Ir2 Pt1 Zn6 (P6/mmm) | DFT-r2SCAN | ρλ along the worst axis 12.5 ×10⁻¹⁶ Ω m²
Al6 Ni1 Ru5 (P4/mmm) | DFT-r2SCAN | unit cell dimension a 2.981 angstrom | cell parameter along the c axis 17.62 angstrom | theoretical density 7.700 g/cm3 | avg. NN distance rNN 2.561 angstrom
WC-type VN (P-6m2) | DFT-r2SCAN | theoretical density 6.36 g/cm3 | formation energy with respect to competing phases -188 meV/atom | cohesive energy of the solid 6.09 eV per atom | DOS at EF 0.10 per eV per atom; vs lab value: VN (B1 rock-salt, Fm-3m): density 6.102 g/cm³ (calculated from X-ray lattice constant); VN (Fm-3m): cohesive energy 293 kcal/mol
Nb1 O4 V1 (I41/a) | r2SCAN+U | site-resolved magnetic moment (V) 1.57 Bohr magnetons
B1 Ba1 O4 Y1 (P21/m) | DFT-HSE06 | computed band-gap energy 6.21 eV
Cs2 F6 Ge1 (Fm-3m) | DFT-r2SCAN | ν of the strongest IR band 587 cm⁻¹ | highest infrared intensity among the vibrational modes 736 km/mol | total IR intensity 1415 km/mol | highest polar longitudinal optical phonon frequency 618 cm⁻¹
(100) Co1 Mn1 surface (Imma) | DFT-r2SCAN | vacuum work function 3.79 eV
Am1 Cs2 Nb2 O7 (Cmcm) | DFT-r2SCAN | mean Bader atomic volume of cesium 31.8 Å³ | mean Bader atomic volume of americium 18.4 Å³ | mean Bader atomic volume of niobium 9.2 Å³ | mean Bader atomic volume of oxygen 13.4 Å³
Co1 Ni2 Y3 (P4/mmm) | DFT-PBEsol | formation energy per atom -0.28 eV per atom
Br6 In1 Mg1 Na1 (P-31c) | r2SCAN+rVV10 | shortest Mg–Br bond length 2.67 angstrom | shortest In–Br bond length 2.69 angstrom | shortest Na–Br bond length 2.95 angstrom
C6H6CdN4O4 (P-1), electron carriers | r2SCAN+SOC (remark: The electrons are so heavy that they may hop rather than move in bands, which the calculation assumes) | thermoelectric power (TEP) at room temperature with doping of 1e+18 per cubic centimetre -692 uV/K | thermoelectric power (TEP) at room temperature with doping of 1e+19 per cubic centimetre -494 uV/K | thermoelectric power (TEP) at room temperature with doping of 1e+20 per cubic centimetre -296 uV/K | thermoelectric power (TEP) at room temperature with doping of 1e+21 per cubic centimetre -94 uV/K
Mn3 V2 Zr1 (P4/mmm) | DFT-r2SCAN | interband contribution to ε2 at 0.5 eV 49 | interband contribution to ε2 at 0.75 eV 26 | interband contribution to ε2 at 1 eV 27 | interband contribution to ε2 at 1.25 eV 27 | interband contribution to ε2 at 1.5 eV 23 | interband contribution to ε2 at 2 eV 20
Am1 Na1 O8 W2 (I-4) | DFT-r2SCAN | mean Bader atomic volume of sodium 8.2 Å³ | mean Bader atomic volume of americium 16.9 Å³ | mean Bader atomic volume of tungsten 10.0 Å³ | mean Bader atomic volume of oxygen 14.2 Å³
Cr1 Ga2 Sc6 (P-62m) | DFT-r2SCAN | formation energy per atom -0.31 eV per atom
Ga2 La3 Ni7 (R-3m) | DFT-r2SCAN | elastic tensor component C11 164 GPa | elastic tensor component C12 80.5 GPa | elastic tensor component C13 83.2 GPa | elastic tensor component C33 191 GPa | elastic tensor component C44 42.7 GPa | elastic tensor component C14 12.3 GPa
(221) Fe2 Mn1 Ru1 surface (P4/mmm) | DFT-r2SCAN | surface energy 2.49 J/m^2
defect spinel Zn2Ti3O8, N-on-O substitution, Wyckoff site 8c, atomic coordinates 0.39, 0.39, 0.39 | r2SCAN with HSE06 band edges (remark: further charges may be stable) | number of unpaired electrons in the +3 charge state 0.00 | number of unpaired electrons in the +2 charge state 1 | number of unpaired electrons in the -1 charge state 0.00
Co2 O6 Te1 (P42/mnm) | r2SCAN+U | B/G ratio 1.98 | longitudinal sound velocity vL 7.87 km/s | shear-wave speed cs 4.32 km/s | average sound velocity 4.82 km/s | Debye temperature 675 K | glass limit of κ_lat 2.0 W/mK
C27H29NO6S (P1) | r2SCAN+rVV10 | effective mass of electrons along the crystallographic a axis 2.4 m_0
Ba1 Nb4 O11 (P6322) | DFT-r2SCAN | Kurtz–Perry effective second-harmonic generation coefficient dKP 0.00 pm/V | maximum SHG coefficient d for parallel pump and harmonic polarizations 0.00 pm/V
Rb2Mg2InCl7 (I4/mmm) | r2SCAN+rVV10 | electric field gradient (EFG) Vzz at rubidium nuclei -1.10 ×10²¹ V/m² | Rb quadrupolar asymmetry parameter ηQ 0.00 | unsigned quadrupole coupling constant (QCC) of Rb 3.55 MHz | frequency of the uppermost Rb NQR line 1.78 MHz | electric field gradient (EFG) Vzz at magnesium nuclei -0.27 ×10²¹ V/m² | Mg quadrupolar asymmetry parameter ηQ 0.00
Ca5LaIn3 (P63/mcm) | DFT-r2SCAN | net magnetization 0.049 T | Fermi-level spin polarization -6 %
SrY2Ir9 (R-3m) | DFT-r2SCAN | strontium 4d density of states at the Fermi energy per eV per strontium atom 0.31 | yttrium 4d density of states at the Fermi energy per eV per yttrium atom 0.25 | iridium 5d density of states at the Fermi energy per eV per iridium atom 1.05
K2SiN2 (Ibam) | DFT-r2SCAN | formation energy per atom -0.71 eV per atom